DFT results

## CdGaAsS (space group R3m)
DFT (LDA) results
harmonic average of the effective mass of holes over crystal directions: 0.088 mₑ

## Rb2LiTlI4 (space group P2/m)
DFT-r2SCAN results
harmonic average of the effective mass of holes over crystal directions: 1.050 mₑ

## K2ScSbS4 (space group P2/m)
r2SCAN+rVV10 results
harmonic average of the effective mass of holes over crystal directions: 0.630 mₑ

## MgY2GeO6 (space group R-3)
AM05 results
remark: doubtful
harmonic average of the effective mass of holes over crystal directions: 1.126 mₑ

## SrCdS2O8 (space group P-3m1)
LMBJ results
remark: doubtful
harmonic average of the effective mass of holes over crystal directions: 2.604 mₑ

## CO2 (carbon dioxide) (space group R-3c), at 1 GPa
DFT (LDA) results
harmonic average of the effective mass of holes over crystal directions: 3.636 mₑ

## Li6MoO6 (space group R-3)
DFT-r2SCAN results
harmonic average of the effective mass of holes over crystal directions: 2.304 mₑ
isotropic shear modulus μ (Hill approximation): 47.09 GPa
VRH Young's modulus: 116.8 GPa
elastic tensor component C11: 156.2 GPa
elastic tensor component C12: 47.94 GPa

## LiScI4 (space group C2/m), sheet, 4 layers
MS2 results
harmonic average of the effective mass of holes over crystal directions: 0.722 mₑ

## alpha-tungsten(VI) chloride, at 3 GPa
vdW-DF-C09 results
harmonic average of the effective mass of holes over crystal directions: 0.626 mₑ

## Sc2O3 (scandium(III) oxide) (space group Pbca), +2.4% biaxial strain in the (100) plane
DFT-PBEsol results
remark: doubtful
harmonic average of the effective mass of holes over crystal directions: 1.378 mₑ

## CsLiTeBr4Cl2 (space group C2)
mBEEF results
remark: doubtful: the cell isn't fully relaxed
harmonic average of the effective mass of holes over crystal directions: 5.351 mₑ
enthalpy of mixing ΔH_mix from the P312 end members CsLiTeCl6 and CsLiTeBr6: -1.687 meV per atom

## NaZnF3 (space group R3c)
DFT (LDA) results
remark: doubtful
harmonic average of the effective mass of holes over crystal directions: 1.661 mₑ

## SnSi4O9 (space group C2), at 3 GPa
DFT-r2SCAN results
remark: doubtful
harmonic average of the effective mass of holes over crystal directions: 2.719 mₑ

## AgAuZnCl4 (space group I-4)
DFT-PBEsol results
harmonic average of the effective mass of holes over crystal directions: 2.131 mₑ
maximum zone-centre vibrational frequency of the computational cell: 282.1 cm⁻¹

## CaBAsO5 (space group P3121), on the lattice of CaBPO5
DFT-r2SCAN results
remark: doubtful
harmonic average of the effective mass of holes over crystal directions: 1.361 mₑ

## C10H4Cl2N2S (space group P-1), at 6 GPa
DFT-r2SCAN results
remark: doubtful
harmonic average of the effective mass of holes over crystal directions: 0.937 mₑ

## ZnGa2S4 (zinc gallium sulfide) (space group Fd-3m)
AM05 results
harmonic average of the effective mass of holes over crystal directions: 0.679 mₑ

## LiGaSnSe4 (space group I-4)
vdW-DF results
harmonic average of the effective mass of holes over crystal directions: 0.487 mₑ

## La5AgS8 (space group F-43m)
TASK results
harmonic average of the effective mass of holes over crystal directions: 2.432 mₑ

## NaScRuH6 (space group F-43m)
DFT-r2SCAN results
harmonic average of the effective mass of holes over crystal directions: 5.544 mₑ

## Ba2Ag2SeTeF2 (space group P4mm)
r2SCAN+D3(BJ)-ATM results
harmonic average of the effective mass of holes over crystal directions: 0.602 mₑ

## Ag2BaGeCl6 (space group R3)
DFT-PBEsol results
remark: doubtful
harmonic average of the effective mass of holes over crystal directions: 1.410 mₑ

## FrCsPtH2 (space group I4mm), 1 + 1 superlattice
vdW-DF2 results
remark: doubtful
harmonic average of the effective mass of holes over crystal directions: 3.116 mₑ

## In2Ga3PAs4 (space group Imm2)
HLE16 results
harmonic average of the effective mass of holes over crystal directions: 0.103 mₑ